cubic perovskite PbSnO₃ (Pm3̄m) by PBEsol => unit-cell volume 67.24 Å³, number of formula units Z 1
CoBe₄Si (F4̄3m) by r2SCAN => unit-cell volume 200.4 Å³, number of formula units Z 4
Ta₄Si₃C (Pm3̄m) by PBE => unit-cell volume (Z = 1) 125.0 Å³
TaNbCo₃Cu (R3m) by HSE06 => unit-cell volume (hexagonal axes) 226.8 Å³, number of formula units Z 3, volume per atom 12.60 Å³
In₅N₂AsSb₂ (Cm) by HSE06 => unit-cell volume 487.4 Å³, number of formula units Z 2
Rb₃NiO₂(O₂)₂ (P1̄) by r²SCAN+U => unit-cell volume (20 atoms) 396.2 Å³
InB3N4 (Pm) by LDA => unit-cell volume 67.86 Å³, number of atoms in the cell 8
Mo₃VSe₈ (Pmm2) by rVV10 => unit-cell volume (12 atoms) 253.7 Å³, volume per atom 21.14 Å³
Ti₆In₂O (Fm3̄m) by r2SCAN => unit-cell volume 580.0 Å³, number of formula units Z 4, volume per atom 16.11 Å³
CaCoAgSi₂ (I4̄m2) by HSE06 => unit-cell volume (10 atoms) 178.5 Å³, volume per atom 17.85 Å³
MgCd₃Po₄ (P4̄3m) by HSE06 => unit-cell volume 304.9 Å³, number of formula units Z 1
Mg3NiO4 (Pm-3m) by r²SCAN+U => unit-cell volume (Z = 1) 74.16 Å³, volume per atom 9.270 Å³